{"formula": "SrHf0.25Zr0.75O3", "sg": "I4/mcm", "case": "random alloy", "xc": "HSE06", "remark": "The cell didn't keep the structure that is given, since the atoms of one kind of site moved 0.36 Å together, so its values are those of a distorted form", "calculated energy gap [eV]": 5.41}
{"formula": "monolayer TiS3 in contact with Ta2Se", "xc": "r2SCAN+rVV10 with HSE06 band edges", "remark": "this method failed a lab check: a barrier's change between two contacts, against spectra", "n-type SBH [eV]": 0.235, "p-type SBH [eV]": 0.88}
{"formula": "NaSn6Ge24MoTe32", "sg": "R3m", "xc": "r2SCAN+rVV10", "net spin moment [Bohr magnetons per atom]": 0.00}
{"formula": "La3Rh9P2", "sg": "P-3m1", "xc": "r2SCAN", "g(EF) [per eV per atom]": 0.59}
{"formula": "V2Cr8Fe", "sg": "C2/m", "xc": "r2SCAN", "plasma frequency ωp [eV]": 2.31, "r.m.s. Fermi speed [×10⁵ m/s]": 2.43, "interconnect figure of merit ρλ [×10⁻¹⁶ Ω m²]": 26.2, "lowest Drude plasma frequency [eV]": 1.88, "maximum Drude plasma frequency [eV]": 2.76, "ρλ product along the best axis [×10⁻¹⁶ Ω m²]": 17.2}
{"formula": "AgAlTe2", "sg": "I-42d", "xc": "optB86b-vdW", "calculated energy gap [eV]": 1.07, "measured": "band gap 2.27 eV"}
{"formula": "ZnAl4", "sg": "R-3m", "xc": "r2SCAN", "Zn 3d partial density of states at the Fermi level per eV per Zn atom": 0.013, "Al 3p partial density of states at the Fermi level per eV per Al atom": 0.25}
{"formula": "Rb3SrMn2F9", "sg": "P-3m1", "xc": "r2SCAN+U", "net spin moment [Bohr magnetons per atom]": 0.00}